Computed values

We ran r²SCAN+rVV10 and r²SCAN on ordered Hg$_{0.4}$Cd$_{0.6}$Se$_{0.2}$S$_{0.8}$ (No. 119) (remark: signs depend on the cell's orientation) and found that its piezoelectric stress constant (e$_{15}$) is -0.34 C/m2 and its piezoelectric stress constant (e$_{31}$) is -0.39 C/m2.

We ran r²SCAN+rVV10 and r²SCAN on Mg2CdTe3 (Cc) (remark: signs depend on the cell's orientation) and found that its piezoelectric stress constant (e$_{11}$) is 0.11 C/m2, its piezoelectric stress constant (e$_{12}$) is -0.11 C/m2, its piezoelectric stress constant (e$_{13}$) is 0.00 C/m2, its piezoelectric stress constant (e$_{15}$) is 0.08 C/m2, its piezoelectric stress constant (e$_{24}$) is 0.08 C/m2 and its piezoelectric stress constant (e$_{26}$) is -0.10 C/m2.

When SrLaMgRuO6 (Pc) is calculated with r²SCAN and HSE06 (remark: signs depend on the cell's orientation), the piezoelectric stress constant (e$_{31}$) is -0.12 C/m2, the piezoelectric stress constant (e$_{32}$) is 0.20 C/m2, the piezoelectric stress constant (e$_{33}$) is 0.03 C/m2 and the piezoelectric stress constant (e$_{35}$) is -0.10 C/m2.

We ran r²SCAN+rVV10 and r²SCAN on BaAg$_{2}$SiTeSe$_{3}$ (No. 1) (remark: signs depend on the cell's orientation) and found that its piezoelectric stress constant (e$_{11}$) is 0.25 C/m2, its piezoelectric stress constant (e$_{12}$) is 0.03 C/m2, its piezoelectric stress constant (e$_{13}$) is 0.17 C/m2, its piezoelectric stress constant (e$_{14}$) is -0.01 C/m2, its piezoelectric stress constant (e$_{15}$) is 0.02 C/m2 and its piezoelectric stress constant (e$_{16}$) is -0.03 C/m2.

We ran r²SCAN+rVV10 and r²SCAN on AgAlTeSe (Cc) (remark: signs depend on the cell's orientation) and found that its piezoelectric stress constant (e$_{11}$) is -0.02 C/m2, its piezoelectric stress constant (e$_{12}$) is 0.07 C/m2, its piezoelectric stress constant (e$_{13}$) is 0.07 C/m2, its piezoelectric stress constant (e$_{15}$) is -0.21 C/m2, its piezoelectric stress constant (e$_{24}$) is 0.21 C/m2 and its piezoelectric stress constant (e$_{26}$) is 0.02 C/m2.

We ran DFT (r2SCAN) on ordered In$_{0.125}$Ga$_{0.875}$As (No. 216) (remark: signs depend on the cell's orientation) and found that its piezoelectric stress constant (e$_{14}$) is -0.23 C/m2.

We ran DFT (r2SCAN) on NaGe$_{2}$N$_{3}$ (No. 36) (remark: signs depend on the cell's orientation) and found that its piezoelectric stress constant (e$_{15}$) is 0.42 C/m2, its piezoelectric stress constant (e$_{24}$) is 0.04 C/m2, its piezoelectric stress constant (e$_{31}$) is 0.41 C/m2, its piezoelectric stress constant (e$_{32}$) is 0.14 C/m2 and its piezoelectric stress constant (e$_{33}$) is -0.57 C/m2.

We ran DFT (r2SCAN) on BaB$_{4}$S$_{7}$ (No. 31) (remark: signs depend on the cell's orientation) and found that its piezoelectric stress constant (e$_{15}$) is 0.01 C/m2, its piezoelectric stress constant (e$_{24}$) is 0.05 C/m2, its piezoelectric stress constant (e$_{31}$) is -0.12 C/m2, its piezoelectric stress constant (e$_{32}$) is -0.16 C/m2 and its piezoelectric stress constant (e$_{33}$) is 0.31 C/m2.

When monoclinic Cu$_{2}$GeS$_{3}$ (No. 9) is calculated with DFT (r2SCAN) (remark: signs depend on the cell's orientation), the piezoelectric stress constant (e$_{31}$) is 0.07 C/m2, the piezoelectric stress constant (e$_{32}$) is 0.01 C/m2, the piezoelectric stress constant (e$_{33}$) is 0.24 C/m2 and the piezoelectric stress constant (e$_{35}$) is -0.02 C/m2.

We ran r²SCAN+U and HSE06 on ZnMnF$_{4}$ (No. 30) (remark: signs depend on the cell's orientation) and found that its piezoelectric stress constant (e$_{15}$) is -0.32 C/m2, its piezoelectric stress constant (e$_{24}$) is -0.11 C/m2, its piezoelectric stress constant (e$_{31}$) is -0.06 C/m2, its piezoelectric stress constant (e$_{32}$) is -0.01 C/m2 and its piezoelectric stress constant (e$_{33}$) is -0.27 C/m2.